DFT results

tetragonal LaPt3Ga4 (space group P4/mmm) by DFT-r2SCAN → width of the photon-energy range with hyperbolic dispersion 0.00 eV, mean interband ε″ (800–2500 nm) 40
orthorhombic BaC8 (space group Fddd) by DFT-r2SCAN → width of the photon-energy range with hyperbolic dispersion 0.00 eV, mean interband ε″ (800–2500 nm) 13
orthorhombic Au4InSnBi2 (space group Imma) by DFT-r2SCAN → width of the photon-energy range with hyperbolic dispersion 0.00 eV, mean interband ε″ (800–2500 nm) 49
tetragonal Ba2Ir4Sn3Sb (space group P-4m2) by DFT-r2SCAN → width of the photon-energy range with hyperbolic dispersion 0.00 eV, mean interband ε″ (800–2500 nm) 38